magnesium polonide (space group F-43m) by DFT (r2SCAN) => mean atomic volume 36.9 Å³/atom
L12 TiPt3, zirconium on the platinum site, 1-in-24 replacement by hybrid DFT (HSE06) (remark: doubtful) => electronic density of states near the Fermi level (within about 0.4 eV) 0.383 states/eV per atom
PbBiVO5 (space group P-1), -1% uniaxial strain along [001] by DFT (r2SCAN) => lowest zone-centre optic mode frequency (negative when imaginary) 47.77 cm⁻¹, average high-frequency dielectric constant 4.842, directionally averaged long-wavelength refractive index 2.200
Ni3GeTe4 (space group I-42m) by DFT (r2SCAN) => electronic density of states near the Fermi level (within about 0.2 eV) 0.666 states/eV per atom
Cu1 Ir1 Ti2 (space group P4/mmm) by DFT (r2SCAN) => DOS(EF) 0.85 per eV per atom
TmPtP (space group P-6m2) by DFT (r2SCAN) => Tm 5d PDOS at EF (states/eV/Tm atom) 0.48, Pt 5d PDOS at EF (states/eV/Pt atom) 0.17, P 3p PDOS at EF (states/eV/P atom) 0.19
diopside-type CaMgGe2O6 by DFT (r2SCAN) => upper limit of the phonon spectrum 904 cm⁻¹, highest zone-center longitudinal optical phonon frequency 886 cm⁻¹, centroid of the phonon DOS 396 cm⁻¹, Debye temperature θD from the average phonon frequency 759 K, largest gap in the phonon spectrum 159 cm⁻¹, ZPVE 73.6 meV/atom
Mn1 O6 Pd3 (space group Cmmm) by AM05 => magnetic moment 0.43 μB per atom
P-4m2 HgCdTe2(100) [zincblende (110)] on I-42d CuInS2(110) by r2SCAN+rVV10 => ideal work of separation (W_sep) 0.42 J/m², minimum distance across the interface d_min 2.60 Å, potential step due to the interface dipole -0.60 eV
Ga1 Pt6 Y2 (space group C2/m) by DFT (r2SCAN) => mean Bader charge on yttrium atoms 1.86 e, mean Bader charge on platinum atoms -0.75 e, mean Bader charge on gallium atoms 0.76 e
H6 Mg2 Os1 (space group Fm-3m) by DFT (r2SCAN) => ΔEf -0.40 eV/atom
Pb1 Pd2 (space group P63/mmc) by DFT (PBEsol) (remark: doubtful: the average over energy may be far from the value at the Fermi level itself, and can even change the other way) => electronic density of states near the Fermi level (within about 0.2 eV) 0.483 states/eV per atom
Al3NAs2 (space group P3m1) by DFT (PBEsol) => lowest zone-centre optic mode frequency (negative when imaginary) 44.16 cm⁻¹
CuPd(110) on Sr-ended SrSnO3(010) (orthorhombic perovskite structure) by r2SCAN+rVV10 with HSE06 band edges => electron barrier height 0.82 eV
Fe1 Nb1 S5 (space group P21/m), T = 300 K by r2SCAN+rVV10 => median speed of heat-carrying phonons along the lowest-κ direction 1.3 km s⁻¹, median heat-carrier lifetime in the least thermally conductive direction 28 ps
Ag2 F6 Hf1 (space group P-62m), fluorine vacancy, Wyckoff site 3g, x = 0.66, y = 0, z = 0.5, growth conditions minimizing the defect's E_form by r2SCAN with HSE06 band edges => defect formation energy ΔHD,q (q = +1, EF = EV) -1.03 eV, defect formation energy ΔHD,q (q = 0, EF = EV) 2.73 eV, defect formation energy ΔHD,q (q = -1, EF = EV) 6.08 eV